Computed values

formula	space group	functional	ρ [g/cc]	energy relative to competing phases [meV/atom]	energy of cohesion [eV/atom]	DOS(E_F) [per eV per atom]
Ag2PtSe	Cmcm	r²SCAN	10.82	98	3.59	0.14